crystal & space group & theory & remark & result \\
\hline
Mn$_4$Li$_5$O$_{10}$ & P1 & DFT-r2SCAN & - & magnetic moment 0.00 μB/formula unit \\
TiScC & R$\bar{3}$m & DFT-r2SCAN & - & total spin moment 0.00 μB/formula unit \\
As$_{2}$EuO$_{6}$ & P$\bar{3}$1m & DFT-r2SCAN & - & total spin moment per formula unit 6.95 μB \\
RuNa$_2$Br$_6$ & Fm$\bar{3}$m & LAK & another spin order may be lower & total spin moment 2.00 μB/formula unit \\
FeNi$_3$ & I4/mmm & revPBE & - & net magnetic moment 4.61 μB per formula unit \\
GaZrSc$_2$ & Cmcm & DFT-r2SCAN & - & M$_{tot}$ 2.06 μB per formula unit \\
TiPtCoAl & F-43m & DFT (LDA) & not the ground state & magnetic moment 0.74 μB per formula unit \\
Ru$_3$Sr$_2$O$_8$ & C2/m & r2SCAN+rVV10 & - & total magnetic moment 0.00 μB/formula unit \\
Ni$_7$Pt$_2$FeMn & Cm & DFT (LDA) & another spin order may be lower & magnetic moment 10.98 μB/formula unit \\
PbSc & I4$_1$/amd & DFT-r2SCAN & - & M$_{tot}$ 0.00 μB per formula unit \\
Sr2AgIn3 & P3m1 & DFT-r2SCAN & - & net moment 0.00 μB/formula unit \\
CoNiCuAl & P4mm & SCAN & another spin order may be lower & total magnetic moment 1.83 μB/formula unit \\
Al$_2$Ag$_2$Co & Fmmm & DFT-PBEsol & another spin order may be lower & net moment per formula unit 1.66 μB \\
CeLuPaO6 & P-3m1 & r2SCAN+U & - & magnetic moment 0.00 μB per formula unit \\
Ca$_{12}$SO$_{11}$F$_{12}$ & P1 & DFT-r2SCAN & - & net moment per formula unit 0.00 μB \\
B8 BaO & - & r2SCAN0 & - & M$_{tot}$ 0.00 μB per formula unit \\
InZn$_2$CuSe$_4$ & I$\bar{4}$2m & r2SCANh & - & total magnetic moment 0.00 μB/formula unit \\
Na$_2$MnS$_2$O$_8$ & C2/c & r2SCAN+U & - & magnetic moment 0.00 μB/formula unit \\
PtCo$_2$ & I4$_1$/amd & PBEsol+SOC & - & net magnetic moment 3.78 μB/formula unit \\
wurtzite BeO & P6$_3$mc & DFT-HSE06 & - & net moment m per formula unit 0.00 Bohr magnetons \\
Mg3Rh2Cd3 & R3m & DFT-r2SCAN & - & magnetic moment 0.00 μB per formula unit \\
Sn$_4$InLi$_2$ & P4/mbm & DFT-r2SCAN & - & magnetic moment 0.00 μB per formula unit \\
LaRhBiO6 & P312 & r2SCAN+rVV10 & another spin order may be lower & total magnetic moment 1.00 μB/formula unit \\
NiPt$_2$Fe & P4/mmm & r2SCAN+rVV10 & - & M$_{tot}$ 5.14 μB per formula unit \\